DFT results

r2SCAN run on Cr2Mn3H5 (space group P-3m1) finished: unit cell volume (Z = 1) = 73.40 Å³
PBE run on SnSi3 (space group P3m1) finished: unit cell volume = 95.69 Å³, number of formula units Z = 1
r2SCAN+D4 run on HfNbHS4 (space group P63/mmc) finished: unit-cell volume = 256.1 Å³, number of formula units Z = 2
r2SCAN run on RaGaSiH (space group P63mc) finished: unit-cell volume (Z = 2) = 176.3 Å³
r2SCAN run on Ge2SnTe4 (space group C2/m) finished: unit cell volume = 426.3 Å³, number of atoms in the cell = 14
r2SCAN run on SrCoIn5 (space group P4/mmm) finished: unit-cell volume (Z = 1) = 165.7 Å³, volume per atom = 23.67 Å³
r2SCAN run on AgInGe2As4 (space group I-4) finished: conventional cell volume = 398.1 Å³, number of atoms in the cell = 16
r2SCAN+rVV10 run on Pd3BrCl5 (space group P-1) finished: volume of the conventional unit cell (18 atoms) = 420.5 Å³